Simulation summary

formula	space group	theory	result
HgZnSTe	Pmm2, #25	SOGGA	cell volume (8 atoms) 207.5 Å³
Pt$_{4}$IrTi$_{5}$	P4/mmm, #123	r²SCAN	cell volume 152.9 Å³; number of atoms in the cell 10
HfCdCu$_{2}$O$_{4}$	C2/m, #12	GGA-PBE	cell volume (Z = 2) 234.2 Å³
SnMg$_{2}$GeO$_{6}$	R3, #146	GGA-PBE	cell volume (hexagonal axes) 320.8 Å³; number of formula units Z 3
Fe2Co	Fmmm	GGA-PBEsol	cell volume (Z = 4) 131.5 Å³
CoFeSc$_{2}$O$_{6}$	R3, #146	PET-OMat-S (machine-learned potential)	cell volume (hexagonal axes) 322.1 Å³; number of formula units Z 3; volume per atom 10.74 Å³
Rh$_{2}$Ti$_{2}$La	I4/mmm, #139	r²SCAN	cell volume 199.3 Å³; number of formula units Z 2; volume per atom 19.93 Å³
NaZnSb	P4/nmm	WC	cell volume 142.4 Å³; number of formula units Z 2; volume per atom 23.73 Å³
Pb$_{2}$SrTe$_{3}$	P$\bar{3}$m1, #164	r²SCAN	cell volume 216.0 Å³; number of atoms in the cell 6; volume per atom 36.00 Å³
Li2Ba2ThS5	C2/m	r2SCAN+rVV10	cell volume 494.6 Å³; number of atoms in the cell 20
Cu$_{4}$CaP$_{2}$	P4$_{2}$/mnm, #136	PET-OMAD-S (machine-learned potential)	cell volume 193.7 Å³; number of formula units Z 2; volume per atom 13.83 Å³
HfZrTi6N8	Amm2	GGA-PBE	cell volume (32 atoms) 328.7 Å³
alpha-quartz SiO$_{2}$	-	MACE-MPA-0 (machine-learned potential)	cell volume (Z = 3) 120.4 Å³
Ga$_{2}$InPAs$_{2}$	I$\bar{4}$m2, #119	optB88-vdW	cell volume 293.7 Å³; number of formula units Z 2; volume per atom 24.47 Å³
HfSiC2	P-4m2	GGA-PBE	cell volume 52.92 Å³; number of formula units Z 1; volume per atom 13.23 Å³
AlGa$_{3}$BAs$_{5}$	Imm2, #44	GFN1-xTB (tight binding)	cell volume 422.8 Å³; number of formula units Z 2
ZnCaSSe	P$\bar{4}$m2, #115	r2SCAN+D4	cell volume 210.3 Å³; number of atoms in the cell 8
GaScO$_{3}$	P6$_{3}$/mmc, #194	MACE-MPA-0+D3(BJ) (machine-learned potential)	cell volume (Z = 2) 111.6 Å³
RuBaI$_{6}$	P$\bar{1}$, #2	r²SCAN	cell volume (64 atoms) 3072 Å³
AlMo$_{2}$	Fmmm, #69	PET-MAD-S 1.6 (machine-learned potential)	cell volume 183.5 Å³; number of atoms in the cell 12
LaSc2S4Br	P4/mmm	MACE-MPA-0 (machine-learned potential)	cell volume 240.9 Å³; number of formula units Z 1
In$_{3}$AuLa	I4mm, #107	GGA-PBEsol	cell volume 247.7 Å³; number of formula units Z 2; volume per atom 24.77 Å³
Pb$_{2}$Ra$_{5}$Te$_{4}$	I4/mmm, #139	optB86b-vdW	cell volume (Z = 4) 1953 Å³
BiLaO$_{3}$	R3c, #161	HSE	cell volume (hexagonal axes, 30 atoms) 535.2 Å³; volume per atom 17.84 Å³
AlSc$_{2}$N$_{3}$	Immm, #71	GGA-PBEsol	cell volume 123.9 Å³; number of atoms in the cell 12
Cd$_{2}$PdRb$_{2}$Cl$_{8}$	C2/m, #12	mBEEF	cell volume 742.0 Å³; number of atoms in the cell 26; volume per atom 28.54 Å³
SrTcO3	Cmc21	r²SCAN	cell volume 1997 Å³; number of formula units Z 32; volume per atom 12.48 Å³
Rb₅OIBr₂	Immm	r2SCAN+rVV10	cell volume 682.9 Å³; number of atoms in the cell 18
RuTaN$_{2}$	P$\bar{3}$m1, #164	GGA-PBE	cell volume (16 atoms) 166.8 Å³
Sc$_{3}$B$_{5}$As$_{8}$	Pm, #6	GGA-PBEsol	cell volume 262.2 Å³; number of formula units Z 1
ordered In$_{0.75}$Ga$_{0.25}$P	Pmm2, #25	GGA-PBEsol	cell volume 191.8 Å³; number of atoms in the cell 8
Cr$_{3}$NbTi$_{2}$Si$_{3}$	Amm2, #38	r²SCAN	cell volume (18 atoms) 258.5 Å³; volume per atom 14.36 Å³